Computed values

ZnRh₄Hf₅ (space group P4/mmm, #123) was studied in DFT-r2SCAN, where its energy above the convex hull equals 52 meV/atom, its E_coh equals 6.26 eV/atom, its electronic density of states at the Fermi level N(E_F) equals 0.67 per eV per atom, its bare Sommerfeld coefficient equals 15.9 mJ/(mol K²), its mass per unit volume equals 13.15 g/cm3 and its energy of formation including the spin-orbit interaction equals -0.760 eV/atom.